- ZnS1−xTex (x = 0.4375)/gallium arsenide heterojunction, strained to GaAs (110): HSE06+SOC (remark: this method failed a lab check: barrier for electrons) electron barrier from the first layer into the second -0.376 eV
- SrPd2Si2 in #70: r2SCAN meta-GGA colour CIELAB (L*) 77, colour CIELAB (a*) 1, colour CIELAB (b*) 20, colour CIELAB (C*) 20
- C8H18N2Te4 in C2/m, +1.5% biaxial strain in the (100) plane, other dimensions held: HSE06+D3(BJ) calculated smallest direct gap 1.789 eV, hole mass (harmonic mean over directions) 1.022 m_e
- ScGaO3 in C2/c: r2SCAN+SOC valence spin splitting 0.00 meV, valence spin splitting coefficient α 0.00 eV Å, conduction spin splitting 0.00 meV, conduction spin splitting coefficient α 0.00 eV Å
- glassy Ta2O5, N at an interstitial site: HSE06 hybrid DFT (remark: this method missed its lab check; a learned potential made the glass) standard deviation over sites of the vertical level above valence band (charge +1 to 0) 0.32 eV, standard deviation over sites of the vertical level above valence band (charge 0 to +1) 0.28 eV, standard deviation over sites of the vertical level above valence band (charge 0 to -1) 0.17 eV, standard deviation over sites of the vertical level above valence band (charge -1 to 0) 0.42 eV, standard deviation over sites of the vertical level above valence band (charge -2 to -1) 0.23 eV, standard deviation over sites of the vertical level above valence band (charge -2 to -3) 0.31 eV
- NaH4F5 in I41/a: r2SCAN meta-GGA electron density of states mass 0.62 m_e, effective density of conduction states at 300 K 1.2e+19 per cm³, distance to the next conduction band 3.90 eV, hole mass 11 m_e, hole density of states mass 27 m_e, effective density of valence states at 300 K 3.4e+21 per cm³
- wolframite-type MgWO4 in P2/c, at 600 K: r2SCAN meta-GGA median free path (heat carriers) 11 nm, median speed (heat carriers) 2.9 km/s, median lifetime (heat carriers) 3.7 ps
- LaCoP in I41md, +0.8% biaxial strain in the (001) plane: PET-OMat-S (machine-learned potential) energy relative to the unstrained cell 1.176 meV/atom, mean in-plane stress, positive in tension 1.222 GPa
- CdHgTe2 in I-42d, (110) surface, 9.2 Å film: r2SCAN meta-GGA surface electron affinity 4.0 eV
- CsHgHfTe3 in #2: r2SCAN+rVV10 formation energy -0.9 eV/atom
- Na4Ta3NbO12 in Im-3m: SevenNet-0 (machine-learned potential) volume 13 Å³/atom
- C7H4I2Se in #11: PBEsol+D3(BJ) (remark: doubtful: it includes the strain energy of another functional's geometry) formation energy 0.2 eV/atom
- RbAuF6 in #166: CAM-B3LYP lowest optical phonon at the zone centre (negative if imaginary) -31.30 cm⁻¹
- Y2TaNbO8 in #82, superlattice, 1/1 stacking: r2SCAN meta-GGA onset of strong absorption (10 per μm) 4.816 eV, reflectance at 589 nm 13.96 %, refractive index at 589 nm 2.193, extinction coefficient at 589 nm 0.000, refractive index at 193 nm 2.422
- RbGeO6I in #149, neutral Ar at an interstitial site, 27-site supercell: HSE06 hybrid DFT largest shift of a host atom 0.231 Å
- KNaZnP2O7 in #14: r2SCAN meta-GGA energy above hull 0.0 meV/atom, cohesive energy 4.87 eV/atom, density 2.96 g/cm³